Simulation summary

V₁₂GeAs₃ [Fm3̄] was studied in PBEsol, where its unit cell volume equals 828.2 Å³ and its number of atoms in the cell equals 64.
Mg₂AsBiO₆ [R3] was studied in MACE-MPA-0 (machine-learned potential), where its unit cell volume (hexagonal axes, 30 atoms) equals 352.8 Å³ and its volume per atom equals 11.76 Å³.
Within r2SCAN, ScBe₂C₂ [P3̄m1] is found to have a unit cell volume (Z = 1) of 45.55 Å³ and a volume per atom of 9.110 Å³.
Cs₂KRh(CN)₆ [P2₁/c] was studied in r2SCAN, where its volume of the conventional unit cell equals 715.8 Å³ and its number of atoms in the cell equals 32.
Within PET-MAD-S 1.6 (machine-learned potential), Ba3Mg2Cu2P4 [P-3m1] is found to have a volume of the unit cell (11 atoms) of 264.6 Å³.
tetragonal GeO₂ was studied in PBE, where its volume of the unit cell (6 atoms) equals 58.66 Å³.
diamond cubic Si [Fd-3m] was studied in SCC-DFTB (tight binding), where its cell volume (8 atoms) equals 162.7 Å³.
cubic ReO3 [Pm-3m] was studied in PBEsol, where its unit-cell volume equals 53.47 Å³ and its number of atoms in the cell equals 4.